Simulation summary

CuSiAsS (space group R3m), absolute temperature 300 K | r²SCAN | 50% quantile of the κ_L-weighted phonon frequency distribution 48 1/cm | 90% quantile of the κ_L-weighted phonon frequency distribution 132 1/cm